Mg2Si2AsP3 (C2) was studied in r²SCAN, where its Raman shift Δν̃ of the most intense peak equals 202 cm^-1, its percent area of the most intense Raman band equals 20, its Raman efficiency of the strongest peak equals 280 ×10⁻⁹ per cm per sr, its Raman scattering efficiency dS/dΩ summed over all modes equals 1400 ×10⁻⁹ per cm per sr and its mean optical dielectric constant equals 7.97.